We ran r2SCAN on Cu5GaGe in Cmcm and found that its interband contribution to ε2 at 0.5 eV is 106, its interband contribution to ε2 at 0.75 eV is 54, its interband contribution to ε2 at 1 eV is 28, its interband contribution to ε2 at 1.25 eV is 18, its interband contribution to ε2 at 1.5 eV is 17 and its interband contribution to ε2 at 2 eV is 13. We ran r²SCAN+U on Ruddlesden-Popper Sr2CoO4 and found that its interband contribution to ε2 at 3 eV is 2.8 and its interband contribution to ε2 at 5 eV is 1.8. We ran r2SCAN on YMg3Ni2 in C2/m and found that its interband contribution to ε2 at 3 eV is 11 and its interband contribution to ε2 at 5 eV is 3.3. When Zr6RhPt in R-3 is calculated with r2SCAN, the interband contribution to ε2 at 3 eV is 12 and the interband contribution to ε2 at 5 eV is 9.0.